Calculated properties

At the r²SCAN level, Cu2 S1 Se3 Sn1 Zn1 [Cm] shows an α_s (opaque sample) of 72 %, a T_vis of a 10 nm film of 62 %, a hyperbolic spectral bandwidth Δ(ħω) of 0.00 eV and an average interband ε₂ between 800 and 2500 nm of 4.4.
According to r2SCAN+rVV10, As1 Ba1 Ga2 [Cm] has an α_s (opaque sample) of 54 %, a T_vis of a 10 nm film of 24 %, a hyperbolic spectral bandwidth Δ(ħω) of 0.00 eV and an average interband ε₂ between 800 and 2500 nm of 12.
At the r²SCAN level, Cd2 Eu1 P2 [P-3m1] shows an α_s (opaque sample) of 66 %, a T_vis of a 10 nm film of 48 %, a hyperbolic spectral bandwidth Δ(ħω) of 0.00 eV and an average interband ε₂ between 800 and 2500 nm of 5.9.